DFT results

compound & symmetry & theory & total magnetic moment [μB/formula unit] \\
\hline
Ir2NiAu2 & R-3m & DFT (LDA) & 0.20 \\